First-principles data

1. NaP15 [#2], (1-10) surface, top layer a half-occupied layer of P, then 2 P, 2 P, P, a half-occupied layer of P and 2 P, from the bulk band edges: DFT-HSE06 E_vac − E_CBM 4.11 eV
2. orthorhombic TaLaO4, +2.25% shear strain between [001] and [100]: SevenNet-l3i5+D3(BJ) (machine-learned potential) energy relative to the unstrained structure 1.963 meV atom⁻¹, shear stress 2.039 GPa
3. stannite SnFeCu2S4: r²SCAN and PBEsol+U second-order elastic constant C11 101 GPa, second-order elastic constant C12 70.0 GPa, second-order elastic constant C13 62.7 GPa, second-order elastic constant C33 97.7 GPa, second-order elastic constant C44 39.7 GPa, second-order elastic constant C66 46.6 GPa
4. Zr2PtNiGe2 [R3m]: DFT-HSE06 calculated energy band gap 1.13 eV
5. Ag2NaCsSe2 [#164]: DFT-PBEsol single-crystal elastic constant C44 15.23 GPa, VRH Poisson's ratio 0.298, longitudinal sound velocity v_l (polycrystalline) 3.122 km s⁻¹, aggregate shear-wave velocity V_S 1.674 km s⁻¹, Debye characteristic temperature from elastic data 188.0 K
6. amorphous Si–Sb–Te–Se (25 at.% Si, 33 at.% Sb, 31 at.% Te and 11 at.% Se): r²SCAN with HSE06's shift (remark: a learned potential made the glass) real part of the refractive index at 1550 nm 4.136
7. Ag5BS4 [#59]: DFT-r2SCAN reflectance (λ = 450 nm) 32 %, reflectance (λ = 550 nm) 31 %, reflectance (λ = 633 nm) 28 %, reflectance (λ = 650 nm) 28 %
8. AlAgAu2 [#123]: DFT-r2SCAN unscreened intraband plasma energy 7.81 eV, unscreened plasma energy (minimum over polarisation directions) 7.06 eV, localized surface plasmon resonance quality factor −ε_1/ε_2 at 633 nm 1.4, percentage of solar radiation absorbed by an opaque slab 20 %, T_vis of a 10 nm film 24 %, spectral width of the hyperbolic regime 0.00 eV